DFT results

HSE06 predicts that NiAl(001)/GaAs(001) heterojunction with In replacing Ga at the interface (1.56·10¹⁴ at./cm²) (remark: an idealized interface; the same calculation in r2SCAN failed its lab check on Si and Ge) has a dopant energy on the Ga sublattice deep inside GaAs, relative to the primary interface site of 0.08 eV, a total energy with the impurity replacing Ga in the fourth atomic layer of GaAs minus that with it at the main interface site of 0.07 eV and a site energy when replacing gallium in the second atomic layer of GaAs, with the main interface site taken as zero of 0.00 eV.
r2SCAN+rVV10 gives CaBi₂O₄ in R-3m, rhombohedral a heat of formation of -1.82 eV atom⁻¹.
r2SCAN predicts that TiNi₂Si₃ in R3m, rhombohedral has a V/N of 13.6 Å³/atom.
r2SCAN with HSE06's shift gives Al₀.₆₇P₀.₂₅Si₀.₀₈O₁.₇₉ glass (remark: a learned potential made the glass) a calculated Tauc-plot optical bandgap of 6.379 eV and an index of refraction at 633 nm of 1.571.
HSE06 predicts that the (100) surface of Y6In5Ga in Cmmm (7.8 Å film) (remark: doubtful: it includes the strain energy of another functional's geometry) has a specific surface energy of 0.96 J/m2.
r2SCAN gives MnZn₁₅ in P-6m2, hexagonal a G of 39 GPa.
MACE-MPA-0 (machine-learned potential) predicts that InBiTa₂O₈ in P-1, triclinic (biaxially strained by +1.6% in the (001) plane) (remark: without LO-TO splitting) has a highest phonon wavenumber at q = 0 (without LO–TO splitting) of 836 cm-1.
r2SCAN + spin-orbit coupling predicts that p-type transport in copper(I) hexafluoroantimonate in Fm-3m, cubic (remark: The undoped crystal's own electrons and holes change the coefficient by 10 μV/K or more up to 10²¹ per cm³ at 300 K, up to 10²¹ at 600 K and up to 10²¹ at 900 K, and the second set's often at heavier doping and lower temperature too. Those values, of which some even have their sign reversed, hang on the overlap, and on giving electrons and holes the same relaxation time. r2SCAN can close a real gap. HSE06 gives these bands a gap of 0.42 eV) has a thermopower S with 1e+18 carriers/cm³ at 600 K of -29 uV/K, a thermopower S with 1e+19 carriers/cm³ at 600 K of -29 uV/K, a thermopower S with 1e+20 carriers/cm³ at 600 K of -24 uV/K and a thermopower S with 1e+21 carriers/cm³ at 600 K of 25 uV/K.
r2SCAN gives La₂Pd₄GaSi₃ in P-4m2, tetragonal an imaginary dielectric function ε2 (interband only) at 3 eV of 6.9 and an imaginary dielectric function ε2 (interband only) at 5 eV of 7.2.
r2SCAN+rVV10 predicts that ordered GeTe₀.₂₅Se₀.₇₅(010) surface in Pmn2₁, orthorhombic has a specific surface energy of 0.35 J/m2.
PBEsol predicts that MgSc3Pt2 in P4/mmm has a lowest zone-centre optic mode frequency (negative when imaginary) of 66.82 cm-1.
r2SCAN + spin-orbit coupling gives p-type transport in ScTaIr₂Sb₂ in Pmn2₁, orthorhombic (remark: The undoped crystal's own electrons and holes change the coefficient by 10 μV/K or more up to 10¹⁹ per cm³ at 900 K, and the second set's often at heavier doping and lower temperature too. Those values hang on the gap, and on giving electrons and holes the same relaxation time. HSE06 gives these bands a gap of 1.12 eV) a thermopower S with 1e+18 carriers/cm³ at 900 K of 176 uV/K, a thermopower S with 1e+19 carriers/cm³ at 900 K of 412 uV/K, a thermopower S with 1e+20 carriers/cm³ at 900 K of 238 uV/K and a thermopower S with 1e+21 carriers/cm³ at 900 K of 94 uV/K.
HSE06 gives SrAmTiO₄ in I4mm, tetragonal a largest unsigned sphere-projected magnetic moment among americium sites of 6.07 μB.
DSH gives LaYTl₂S₄ in P2/m, monoclinic (+2.4% biaxial strain in (001), no Poisson relaxation) a calculated Eg of 2.68 eV.
r2SCAN predicts that Ta₄Nb₃Re in P4/mmm, tetragonal has a hyperbolic bandwidth of 0.00 eV and an average interband ε₂ between 800 and 2500 nm of 25.
SCAN gives ordered Ba₀.₅Sr₀.₅ZnSn in P-3m1, trigonal a density of states N(E) averaged over approximately EF ± 0.2 eV of 0.240 states/eV per atom.